Calculated properties

Formula	Space group	Method	Result
Y3Mg3IrZn2	P-62m	r2SCAN meta-GGA	interband ε2 at 0.5 eV 50; interband ε2 at 0.75 eV 41; interband ε2 at 1 eV 42; interband ε2 at 1.25 eV 23; interband ε2 at 1.5 eV 17; interband ε2 at 2 eV 13
La2In3	Fdd2	r2SCAN meta-GGA	interband ε2 at 0.5 eV 50; interband ε2 at 0.75 eV 35; interband ε2 at 1 eV 32; interband ε2 at 1.25 eV 32; interband ε2 at 1.5 eV 28; interband ε2 at 2 eV 18
Zr6Ni2N	C2/m	r2SCAN meta-GGA	interband ε2 at 0.5 eV 67; interband ε2 at 0.75 eV 51; interband ε2 at 1 eV 41; interband ε2 at 1.25 eV 37; interband ε2 at 1.5 eV 29; interband ε2 at 2 eV 21
Pd2SbTe3	P-3m1	r2SCAN meta-GGA	interband ε2 at 0.5 eV 115; interband ε2 at 0.75 eV 68; interband ε2 at 1 eV 53; interband ε2 at 1.25 eV 37; interband ε2 at 1.5 eV 29; interband ε2 at 2 eV 20
Pr3Ni4Ge4	Immm	r2SCAN meta-GGA	interband ε2 at 0.5 eV 64; interband ε2 at 0.75 eV 45; interband ε2 at 1 eV 27; interband ε2 at 1.25 eV 21; interband ε2 at 1.5 eV 15; interband ε2 at 2 eV 12
YAg5	F-43m	r2SCAN meta-GGA	interband ε2 at 3 eV 7.0; interband ε2 at 5 eV 4.0
Sc4RuZnGa2	R-3m	r2SCAN meta-GGA	interband ε2 at 0.5 eV 68; interband ε2 at 0.75 eV 43; interband ε2 at 1 eV 28; interband ε2 at 1.25 eV 24; interband ε2 at 1.5 eV 21; interband ε2 at 2 eV 17
ordered TiSb0.5As0.25P0.25	P-3m1	r2SCAN meta-GGA	interband ε2 at 0.5 eV 55; interband ε2 at 0.75 eV 42; interband ε2 at 1 eV 35; interband ε2 at 1.25 eV 25; interband ε2 at 1.5 eV 21; interband ε2 at 2 eV 15
Y2BiSb	I41/amd	r2SCAN+rVV10	interband ε2 at 3 eV 12; interband ε2 at 5 eV 8.9
Ti4Mn5Al	P4/mmm	r2SCAN meta-GGA	interband ε2 at 0.5 eV 86; interband ε2 at 0.75 eV 57; interband ε2 at 1 eV 38; interband ε2 at 1.25 eV 25; interband ε2 at 1.5 eV 18; interband ε2 at 2 eV 15
Ca7Al3N2	Cmmm	r2SCAN meta-GGA	interband ε2 at 3 eV 13; interband ε2 at 5 eV 3.9
CoRh2Zn	Fm-3m	r2SCAN meta-GGA	interband ε2 at 0.5 eV 14; interband ε2 at 0.75 eV 27; interband ε2 at 1 eV 53; interband ε2 at 1.25 eV 50; interband ε2 at 1.5 eV 42; interband ε2 at 2 eV 28